crystal, space group, system, theory, remark, result
CoErC, P42/mmc, -, r²SCAN, -, principal EFG component V_zz at the Co site -12.0 ×10²¹ V/m²; Co-site field-gradient asymmetry parameter 0.09; magnitude of C_Q(Co) 122 MHz; frequency of the uppermost Co NQR line 26.2 MHz; principal EFG component V_zz at the C site -2.65 ×10²¹ V/m²; C-site field-gradient asymmetry parameter 0.05
PdHf2, I4/mmm, -, r2SCAN+rVV10, -, spin polarization of the current (negative for minority spin) 0.00 %; rms Fermi velocity 5.54 10⁵ m/s; minimum plasma frequency over all directions 4.66 eV; resistivity scaling figure of merit ρ_0 × λ 12.0 10⁻¹⁶ Ω m²; (ρλ)_min (best transport axis) 11.8 10⁻¹⁶ Ω m²; ρλ figure of merit along the least favorable axis 12.4 10⁻¹⁶ Ω m²
α-CuNa2P2O7, -, -, r2SCAN+U, -, site-resolved magnetic moment (Cu) 0.74 Bohr magnetons
PtPd2Mg8, Immm, -, r²SCAN, -, "intraband plasma frequency 5.30 eV; rms electron group velocity at E_F 8.29 ×10⁵ m/s; product of electrical resistivity ρ and carrier mean free path λ 15.2 ×10⁻¹⁶ Ω m²; minimum plasma frequency 3.77 eV; ω_p,max 6.11 eV; figure of merit ρλ along the optimal transport axis 11.9 ×10⁻¹⁶ Ω m²"
InI2Br, P-1, -, r2SCAN+rVV10, -, minimum In–Br interatomic distance 2.72 Å; minimum In–I interatomic distance 2.91 Å
Al6PdCo5, Cmmm, -, r²SCAN, -, reflectance R at λ = 589 nm 42.56 %; n at 589 nm 2.646; extinction coefficient k at 589 nm 2.266; n at 193 nm 2.410; extinction coefficient k at 193 nm 2.195
Zr2Hf3ScN6, C2/m, -, r²SCAN, -, average Bader volume of Sc 8.9 Å³; average Bader volume of Hf 10.9 Å³; average Bader volume of Zr 11.8 Å³; average Bader volume of N 12.6 Å³
PtNiBiO6, P42nm, -, r2SCAN+U, -, Néel temperature 71 K; MFA critical temperature T_c 117 K; Curie–Weiss temperature -66 K; bandwidth of the spin-wave dispersion 190 meV; maximum magnon velocity 4.9 km/s; minimum magnon velocity v_min 3.3 km/s
CaBa2Se3, P-3m1, -, r2SCAN+rVV10, -, bulk/shear modulus ratio 1.70; v_l 4.09 km/s; transverse elastic wave velocity v_t 2.35 km/s; mean sound velocity v_m 2.61 km/s; characteristic Debye temperature Θ 243 K; lower limit of lattice thermal conductivity 0.48 W/m-K
Sr6ScGa(BO3)6, R-3, holes, HSE06 + spin-orbit coupling, "The holes are so heavy that they may hop rather than move in bands, which the calculation assumes", maximum S²σ/τ at 300 K 6.1 ×10¹⁰ W/(m K² s); maximum S²σ/τ at 600 K 6.7 ×10¹⁰ W/(m K² s); maximum S²σ/τ at 900 K 6.3 ×10¹⁰ W/(m K² s)
bilayer BiS2, -, -, r2SCAN+rVV10, -, separation energy per unit area 0.373 J/m2; shear stiffness 19.8 GPa/nm; spacing between the closest atomic planes of the two layers 1.80 Å
triclinic nickel metavanadate, -, -, r²SCAN, -, "phonon MFP at 50% of cumulative κ_L at 300 K from the Boltzmann transport equation with r2SCAN 33.6 nm; four-phonon contribution to the total scattering rate of heat-carrying phonons at 300 K (BTE, r2SCAN) 5.0 %"
C3H3CsN2O3S, P21/c, -, r2SCAN and r2SCAN+rVV10, -, static dielectric constant κ 4.5
Ca4Cu2Ga3, C2/m, -, r²SCAN, -, hyperbolic bandwidth 0.00 eV; absorptive part ε_2 of the interband dielectric function averaged from 800 to 2500 nm 37
Ni3TlO6, C2/m, "(100) face, 9.4 Å thick film", HSE, -, maximum local spin moment 1.009 Bohr magnetons
marcasite-type ruthenium diantimonide, -, -, r²SCAN, -, minimum Ru–Sb interatomic distance 2.64 Å
InGeO, P21/m, -, r²SCAN, -, density 5.64 g cm⁻³; decomposition energy ΔE_d (compound minus competing phases) 48 meV/atom; energy of cohesion 4.02 eV per atom
Ce2NiSe4, P21/m, -, r²SCAN, -, formation energy per atom -1.63 eV per atom
In4P3N, Cm, -, GGA-PBEsol, -, lowest q = 0 optical phonon frequency ν_opt (minus sign if imaginary) 46.05 1/cm
BiAu6Ba12, Im-3, -, r²SCAN, -, energy above the convex hull 40 meV/atom; energy of cohesion 3.13 eV per atom; density 6.43 g cm⁻³; ΔE_f with SOC -0.643 eV per atom
SnPbSe2, -, two-dimensional (2D) nanosheet, HSE, -, theoretical VBM–CBM gap 1.18 eV
AlPt6Y2, C2/m, (001) in-plane biaxial strain of -1.5%, PET-OMat-S (machine-learned potential), -, mean atomic volume 18.0 Å3/atom
Sc2ZrZnC, P4/mmm, -, r²SCAN, -, (ρλ)_max (worst transport axis) 37.9 ×10⁻¹⁶ Ω m²
Pd4La8O21, P63cm, -, r²SCAN, -, per-atom electron population of the occupied O(2p) states 4.7; mean energy of the filled oxygen 2p states measured from the Fermi level -2.10 eV